DFT results

Crystal & Space group & Method & Result \\
\hline
SrCaHf$_2$O$_6$ (strontium calcium hafnium oxide) & #44 & r²SCAN + spin-orbit coupling & valence-band spin splitting 0.00 meV; spin-splitting parameter α of the valence band 0.06 eV Å; conduction-electron spin splitting 0.00 meV; spin-splitting strength α in the conduction band 0.15 eV Å \\
Ag$_8$OF$_6$ & #148 & DFT-HSE06 & clamped-ion dielectric permittivity ε(∞) 4.57; index of refraction 2.14; birefringence 0.109; below-bandgap Fresnel reflectance 0.131; α$_{el}$ 29.1 Å³ per formula unit \\